We ran r2SCAN+D3(BJ) on Ga3SbAs2 (I-4m2) and found that its unit cell volume (Z = 2) is 292.8 Å³ and its volume per atom is 24.40 Å³.
We ran PBEsol on β-Fe2PO5 and found that its unit cell volume (32 atoms) is 354.1 Å³.
When Bi2AsSe2 (C2/m) is calculated with TM, the unit cell volume (20 atoms) is 541.4 Å³.
When CoAuTe4 (C2/m) is calculated with r2SCAN+rVV10, the unit cell volume (Z = 2) is 293.2 Å³ and the volume per atom is 24.43 Å³.
We ran HSE06 on Fe2NiSn (F-43m) and found that its unit cell volume is 219.1 Å³ and its number of formula units Z is 4.
We ran PBEsol on Ni8As2P (C2/m) and found that its unit cell volume is 247.0 Å³, its number of formula units Z is 2 and its volume per atom is 11.23 Å³.
We ran LDA on CePt (Cmcm) and found that its unit cell volume (Z = 4) is 176.0 Å³.
We ran PBE on Ru (Fm-3m) and found that its unit cell volume is 55.26 Å³ and its number of atoms in the cell is 4.
When Hf5Nb (P-62m) is calculated with r²SCAN, the unit cell volume is 130.0 Å³, the number of atoms in the cell is 6 and the volume per atom is 21.66 Å³.
When SiO2 (Fd-3m) is calculated with PBE+D3(BJ), the unit cell volume is 422.6 Å³ and the number of formula units Z is 8.
We ran r2SCAN+D3(BJ) on C2H6N10O2 (P-1) and found that its unit cell volume (20 atoms) is 173.8 Å³.
We ran r²SCAN on PtAgZn2 (Fm-3m) and found that its unit cell volume is 235.8 Å³ and its number of atoms in the cell is 16.